Simulation summary

Calculations on Pb4Hf3RuO12 [P4/mmm] with SevenNet-0 (machine-learned potential) yield a conventional cell volume (Z = 1) of 280.0 Å³.